Calculations on a 2D sheet of monoclinic SnTeS<sub>4</sub> (C2/m) (1 layer thick) with HSE06+D3 yield a cleaving energy of 0.21 J/m². With CHGNet 0.3.0+D3(BJ) (machine-learned potential), we obtain for a 2D sheet of low-temperature chromium(III) iodide (2 ML) a cleaving energy of 0.28 J/m².